Calculated properties

compound & space group & system & functional & remark & result \\
\hline
Cr3 Mn1 Rh4 & I4/mmm, No. 139 & - & r2SCAN + spin-orbit coupling & - & orbital moment per Rh atom (M ∥ c) 0.003 μ_B; μ$_{orb}$ of Rh (spins ∥ a) 0.001 μ_B \\
Al2 Ba1 Ga1 Mg1 & Imm2, No. 44 & - & r²SCAN & - & zz component of the Ba electric-field-gradient tensor in its principal axis system 5.30 ×10²¹ V/m²; (V$_{xx}$ − V$_{yy}$)/V$_{zz}$ at the Ba site 0.06; Ba NQCC (absolute value) 30.2 MHz; highest Ba NQR frequency 15.1 MHz; zz component of the Mg electric-field-gradient tensor in its principal axis system -1.16 ×10²¹ V/m²; (V$_{xx}$ − V$_{yy}$)/V$_{zz}$ at the Mg site 0.22 \\
Hg1 Na2 Se4 Zr1 & P2/m, No. 10 & - & HSE & - & computed E$_{gap}$ 0.89 eV \\
In2 Ir1 Mg4 Ni1 & P$\bar{6}$m2, No. 187 & - & r²SCAN & - & C11 146 GPa; C12 94.8 GPa; C13 38.6 GPa; C33 122 GPa; C44 25.3 GPa \\
Al4C2SSe & I-4 & - & HSE & - & computed largest spacing between adjacent energy levels near the Fermi level 2.278 eV; computed HOMO-LUMO energy gap ΔE$_{HL}$ 2.278 eV \\
Ba2 In1 O11 V3 & P2$_{1}$/c, No. 14 & - & GW (G0W0 from r2SCAN) & - & computed E$_{gap}$ 5.52 eV \\
3C-SiC & F-43m & P on Si's site next to P on Si's site & r²SCAN & - & binding energy E$_{b}$ for (P$_{\mathrm{Si}}$–P$_{\mathrm{Si}}$)$^{••}$ formed from P$_{\mathrm{Si}}^{•}$ + P$_{\mathrm{Si}}^{•}$ (energy released on pairing) -0.47 eV \\
Al1 In1 S4 Zn1 & I$\bar{4}$, No. 82 & - & r²SCAN & signs depend on the cell's orientation & piezoelectric stress coefficient e$_{14}$ 0.22 C m⁻²; piezoelectric stress coefficient e$_{15}$ 0.06 C m⁻²; piezoelectric stress coefficient e$_{31}$ 0.03 C m⁻²; piezoelectric stress coefficient e$_{36}$ 0.23 C m⁻² \\
Ba3 La2 Te10(112) surface & I4/mmm, No. 139 & - & r2SCAN+rVV10 & - & WF 4.31 eV \\
B6 Ba2 Mg1 O12 & R$\bar{3}$, No. 148 & Mg$_{\mathrm{Ba}}$ & r2SCAN with HSE06 band edges & - & no. of unpaired electrons for defect charge +1 1; no. of unpaired electrons for defect charge 0 0.00; no. of unpaired electrons for defect charge -1 1; no. of unpaired electrons for defect charge -2 0.00 \\
Cd1 Cs2 O2 & I4/mmm, No. 139 & - & PET-OMat-S (machine-learned potential) & - & bulk modulus B 20 GPa \\
Fe1 Li1 Mg1 O3 & Imm2, No. 44 & -0.75% uniaxial strain along [001] & HSE & - & total magnetic moment per atom 0.00 μ_B/atom \\
Ru1 Si1 & R$\bar{3}$m, No. 166 & - & PET-OMAD-S (machine-learned potential) & - & bulk modulus B 250 GPa \\
Sb1 Se6 Sn2 & C2/m, No. 12 & - & r2SCAN+rVV10 & - & L* value 62; CIELAB red-green coordinate a* -1; b* (CIELAB color) -5; CIELAB chroma C* 5 \\
Li1 O3 Sc1 Zn1 & Pnma, No. 62 & - & r2SCAN+U, scaled to measurement & - & Mn²⁺ emission energy (r2SCAN+U) 1.61 eV \\
Cu2 Hg1 S4 Si1 & Pmn2$_{1}$, No. 31 & Ni$_{\mathrm{Cu}}$, in the growth that favours it most & r2SCAN with HSE06 band edges & - & E$_{f}$(q = +1, E$_{F}$ = E$_{VBM}$) -0.21 eV; E$_{f}$(q = 0, E$_{F}$ = E$_{VBM}$) 0.65 eV; E$_{f}$(q = -1, E$_{F}$ = E$_{VBM}$) 2.25 eV \\